Calculated properties

[PBEsol] Fe3 Ni4 Pt1 in P4/mmm: unit cell volume = 91.34 Å³, number of atoms in the cell = 8
[SG4] Ag5Al7 in Amm2: volume of the unit cell = 390.2 Å³, number of atoms in the cell = 24, volume per atom = 16.26 Å³